Computed values

We ran DFT-r2SCAN on Sc3Hf2Zn3 in Immm and found that its average volume per atom is 19.5 Å3/atom. When Sr2RhN2 in No. 139 is calculated with DFT-r2SCAN, the average Bader volume of Sr is 18.0 Å³, the average Bader volume of Rh is 24.1 Å³ and the average Bader volume of N is 17.4 Å³. When TiW3 in No. 71 is calculated with DFT-PBEsol, the DOS near E_F (about ±0.2 eV) is 0.724 states/eV per atom and the mean Fermi velocity ⟨v_F⟩ is 4.615 10⁵ m/s. When Zr2PtGa2 in No. 127 is calculated with DFT-r2SCAN, the ρλ along the worst axis is 41.5 ×10⁻¹⁶ Ω m².